DFT results

BaSiAs₂ [I4̄2d], at 600 K by r2SCAN+rVV10 => intragranular κ_lat along the a axis (grain size 100 nm) 0.93 W/(m·K), intragrain lattice thermal conductivity along b for a grain size of 100 nm 0.93 W/(m·K), lattice thermal conductivity κ_L of an individual 100 nm crystallite along the c axis 0.49 W/(m·K)
Ba₇Pd(BO₃)₆ [R3̄], at 600 K by r²SCAN => intragranular κ_lat along the a axis (grain size 100 nm) 0.81 W/(m·K), intragrain lattice thermal conductivity along b for a grain size of 100 nm 0.81 W/(m·K), lattice thermal conductivity κ_L of an individual 100 nm crystallite along the c axis 0.91 W/(m·K)
hexagonal CsNiF₃, at 300 K by r2SCAN+U => intragranular κ_lat along the a axis (grain size 100 nm) 0.76 W/(m·K), intragrain lattice thermal conductivity along b for a grain size of 100 nm 0.76 W/(m·K), lattice thermal conductivity κ_L of an individual 100 nm crystallite along the c axis 9.5 W/(m·K)
SrCaCuO₃ [C2/m], at 300 K by r²SCAN => intragranular κ_lat along the a axis (grain size 100 nm) 4.3 W/(m·K), intragrain lattice thermal conductivity along b for a grain size of 100 nm 5.8 W/(m·K), lattice thermal conductivity κ_L of an individual 100 nm crystallite along the c axis 3.7 W/(m·K)
ordered Ba₀.₅Sr₀.₅Te [P4/mmm], at 300 K by r2SCAN+rVV10 => intragranular κ_lat along the a axis (grain size 100 nm) 4.6 W/(m·K), intragrain lattice thermal conductivity along b for a grain size of 100 nm 4.6 W/(m·K), lattice thermal conductivity κ_L of an individual 100 nm crystallite along the c axis 4.0 W/(m·K)
BaAlGeF [P4/nmm], at 300 K by r²SCAN => intragranular κ_lat along the a axis (grain size 100 nm) 5.4 W/(m·K), intragrain lattice thermal conductivity along b for a grain size of 100 nm 5.4 W/(m·K), lattice thermal conductivity κ_L of an individual 100 nm crystallite along the c axis 1.7 W/(m·K)
Na₄PbO₄ [P1̄], at 300 K by r²SCAN => intragranular κ_lat along the a axis (grain size 100 nm) 1.8 W/(m·K), intragrain lattice thermal conductivity along b for a grain size of 100 nm 1.9 W/(m·K), lattice thermal conductivity κ_L of an individual 100 nm crystallite along the c axis 1.6 W/(m·K)
PtCrSbO₆ [P4₂nm], at 600 K by r2SCAN+U => intragranular κ_lat along the a axis (grain size 100 nm) 8.6 W/(m·K), intragrain lattice thermal conductivity along b for a grain size of 100 nm 8.6 W/(m·K), lattice thermal conductivity κ_L of an individual 100 nm crystallite along the c axis 10 W/(m·K)